formula & symmetry & method & result \\
\hline
Na5AgAs2 & Pmmn & r2SCAN & cell volume V 369.1 Å³; number of formula units Z 2 \\
Cs2PbF2Br2Cl2 & Fmmm & PET-MAD-S 1.6 (machine-learned potential) & unit cell volume (Z = 4) 1140 Å³ \\